Simulation summary

According to r2SCAN+rVV10, hexagonal Ba2Pd intermetallic (P6_3mc) has a colour CIELAB (L*) of 73, a colour CIELAB (a*) of -3, a colour CIELAB (b*) of 13 and a colour CIELAB (C*) of 14. At the r2SCAN+rVV10 level, CsNa2Te2 (P21/m) shows a colour CIELAB (L*) of 47, a colour CIELAB (a*) of -2, a colour CIELAB (b*) of -9 and a colour CIELAB (C*) of 9. At the r2SCAN meta-GGA level, orthorhombic Fe2CoNi3 intermetallic (Cmmm) shows a colour CIELAB (L*) of 84, a colour CIELAB (a*) of -1, a colour CIELAB (b*) of 2 and a colour CIELAB (C*) of 2. At the r2SCAN meta-GGA level, FeRhPt2 (Cmmm) shows a colour CIELAB (L*) of 87, a colour CIELAB (a*) of 0.00, a colour CIELAB (b*) of 2 and a colour CIELAB (C*) of 2. According to r2SCAN meta-GGA, orthorhombic Nb3SiB (Cmcm) has a colour CIELAB (L*) of 76, a colour CIELAB (a*) of 1, a colour CIELAB (b*) of 2 and a colour CIELAB (C*) of 2. According to r2SCAN+rVV10, monoclinic Y5SbSe5 (C2/m) has a colour CIELAB (L*) of 50, a colour CIELAB (a*) of -8, a colour CIELAB (b*) of -8 and a colour CIELAB (C*) of 11. According to r2SCAN meta-GGA, tetragonal hafnium zirconium indium nitride (Hf2ZrInN) (P4/mmm) has a colour CIELAB (L*) of 75, a colour CIELAB (a*) of -6, a colour CIELAB (b*) of -7 and a colour CIELAB (C*) of 9. According to r2SCAN meta-GGA, La3Cu4Au2 (C2/m) has a colour CIELAB (L*) of 79, a colour CIELAB (a*) of 17, a colour CIELAB (b*) of 13 and a colour CIELAB (C*) of 21. At the r2SCAN meta-GGA level, tetragonal LaHfZrIr2 intermetallic (I-4m2) shows a colour CIELAB (L*) of 76, a colour CIELAB (a*) of 2, a colour CIELAB (b*) of 7 and a colour CIELAB (C*) of 8. At the r2SCAN meta-GGA level, rhombohedral lanthanum scandium selenide (LaScSe2) (R3m) shows a colour CIELAB (L*) of 52, a colour CIELAB (a*) of 17, a colour CIELAB (b*) of 12 and a colour CIELAB (C*) of 20. According to r2SCAN meta-GGA, Sc6FeAs2 (P-62m) has a colour CIELAB (L*) of 72, a colour CIELAB (a*) of 0.00, a colour CIELAB (b*) of 9 and a colour CIELAB (C*) of 9. At the r2SCAN meta-GGA level, tetragonal CaPdPtGa2 intermetallic (I-4m2) shows a colour CIELAB (L*) of 85, a colour CIELAB (a*) of -2, a colour CIELAB (b*) of 11 and a colour CIELAB (C*) of 11. At the r2SCAN meta-GGA level, tetragonal zirconium titanium silver carbide (Zr2TiAgC) (P4/mmm) shows a colour CIELAB (L*) of 75, a colour CIELAB (a*) of -2, a colour CIELAB (b*) of -1 and a colour CIELAB (C*) of 3. At the r2SCAN meta-GGA level, Zr9Pd11 (I4/m) shows a colour CIELAB (L*) of 73, a colour CIELAB (a*) of 4, a colour CIELAB (b*) of 5 and a colour CIELAB (C*) of 7. According to r2SCAN meta-GGA, cubic CrFeAl2 intermetallic (Fm-3m) has a colour CIELAB (L*) of 71, a colour CIELAB (a*) of -4, a colour CIELAB (b*) of -3 and a colour CIELAB (C*) of 5.